DFT results

Task: estimate the r²SCAN result for K2AuAs (space group Cmcm).
Answer: unit cell volume (Z = 4) 471.4 Å³

Q: What does r²SCAN give for triclinic Be35NiSe36 (space group P1, #1)?
A: The unit-cell volume (72 atoms) is 1302 Å³ and the volume per atom is 18.08 Å³.

Task: estimate the r²SCAN result for hexagonal Sc3Co2IrSn3 (space group P-62m, #189).
Answer: volume of the unit cell 166.0 Å³, number of formula units Z 1 and volume per atom 18.45 Å³

Task: estimate the r²SCAN result for tetragonal Zr4GaB (space group P4/mcc, #124).
Answer: unit cell volume (Z = 2) 221.4 Å³

Task: estimate the r²SCAN result for SrAu5 (space group F-43m).
Answer: volume of the unit cell 492.1 Å³ and number of atoms in the cell 24

Q: What does r2SCAN+rVV10 give for monoclinic Zr2TiTe4 (space group C2/m, #12)?
A: The unit-cell volume is 369.2 Å³, the number of atoms in the cell is 14 and the volume per atom is 26.37 Å³.

Task: estimate the MACE-MPA-0 (machine-learned potential) result for tetragonal MnFeRh2 (space group P4/mmm, #123).
Answer: unit cell volume (4 atoms) 55.76 Å³

Task: estimate the PBEsol result for BeZn2S3 (space group P3m1).
Answer: cell volume V 105.0 Å³, number of formula units Z 1 and volume per atom 17.50 Å³

Task: estimate the MACE-MPA-0 (machine-learned potential) result for cubic Co9S8 (space group Fm-3m, #225).
Answer: volume of the conventional unit cell (Z = 4) 942.8 Å³

Task: estimate the r²SCAN result for tetragonal La5Al8 (space group I-4m2, #119).
Answer: volume of the unit cell (26 atoms) 701.0 Å³ and volume per atom 26.96 Å³

Q: What does N12 give for orthorhombic Hf2BC (space group Amm2, #38)?
A: The conventional cell volume is 94.35 Å³, the number of formula units Z is 2 and the volume per atom is 11.79 Å³.

Task: estimate the PET-MAD-S 1.6 (machine-learned potential) result for orthorhombic PbVO3Cl (space group Pnma, #62).
Answer: unit cell volume (Z = 4) 386.1 Å³